K at the Ba position (K_Ba) in Ba2NdSbO6 (space group R-3, #148) was studied in DD-RSH-CAM (remark: 4f levels left out), where its ε(0/+) − Ev equals 1.52 eV, its donor ionization energy (0/+) equals 5.62 eV, its acceptor ionization energy (-/0) equals 1.55 eV and its Ec − ε(-/0) equals 5.59 eV.
Within r2SCAN meta-GGA, Zr2Ir12Si7 (space group P-3) is found to have an average volume per atom of 14.7 Å³ per atom.
Within r²SCAN+rVV10, I-4 Zr3Te(110) on F-43m GaN(110) (remark: this method failed a lab check: work of separation) is found to have a W_sep of 3.61 J m⁻².
Within r2SCAN meta-GGA, CsPt5SnTe2 (space group P4/mmm, #123) is found to have an average volume per atom of 23.2 Å³ per atom.
YScZn4 (space group F-43m, #216) was studied in r2SCAN meta-GGA, where its real dielectric function ε1(633 nm) equals -9.2 and its ε″(633 nm) equals 13.
Within r²SCAN with HSE06 band edges, Cl on O's site in CaH2P2O7 (space group C2/c) (site 8f at 0.19 0.17 0.17, in the growth that favours it most) is found to have a formation energy at the VBM for charge state +1 of -1.33 eV and a formation energy at the VBM for charge state -1 of 7.31 eV.
TaW5 (space group Cmmm, #65) was studied in r2SCAN meta-GGA, where its elastic stiffness constant C11 equals 485 GPa, its elastic stiffness constant C12 equals 193 GPa, its elastic stiffness constant C13 equals 225 GPa, its elastic stiffness constant C22 equals 512 GPa, its elastic stiffness constant C23 equals 193 GPa and its elastic stiffness constant C33 equals 486 GPa.
amorphous Si0.83Zn0.17O1.83 was studied in r²SCAN+rVV10 (remark: a learned potential made the glass; the cells have voids; this method failed its lab check; its conductivities tend to be low), where its 600 K thermal conductivity by the Allen-Feldman (AF) method equals 0.981 W m⁻¹ K⁻¹.